DFT results

With hybrid DFT (HSE06), we obtain for tetragonal Sr3GeO5 in #130 a net moment per formula unit of 0.00 μB.
With DFT (r2SCAN), we obtain for rhombohedral Hf2Cr3Al in #166 a net moment of 0.00 μB/formula unit.
Calculations on tetragonal LaNbSi in #129 with DFT (PBEsol) yield a magnetic moment of 0.00 μB/formula unit.
Calculations on rhombohedral Zr3VZn8 in #160 with DFT (r2SCAN) yield a magnetic moment per formula unit of 1.27 μB.
Calculations on monoclinic Rb2TeSe4 in #12 with DFT (r2SCAN) yield a magnetic moment of 0.00 μB per formula unit.
With hybrid DFT (HSE06), we obtain for orthorhombic K3LiO2 in #72 a magnetic moment of 0.00 μB/formula unit.
With PBEsol+SOC, we obtain for orthorhombic CdMnS2 in #25 (remark: not the ground state) a magnetic moment of 5.00 μB per formula unit.
Calculations on rhombohedral Fe5CuO8 in #166 with DFT (PBE) (remark: not the ground state; doubtful) yield a total spin moment per formula unit of 20.76 μB.
Calculations on orthorhombic RhPdBi6 in #59 with DFT (r2SCAN) yield a total magnetic moment of 0.00 μB/formula unit.
With DFT (r2SCAN), we obtain for Ba2Rh3Pt in R-3m (remark: the magnetic order is undecided) a magnetic moment of 0.67 μB/formula unit.
Calculations on rhombohedral Cs3AgTe2 in #166 with r²SCAN+rVV10 yield a magnetic moment of 0.00 μB per formula unit.
Calculations on γ-GaSe in R3m with r²SCAN+D4 yield a total magnetic moment of 0.00 μB per formula unit.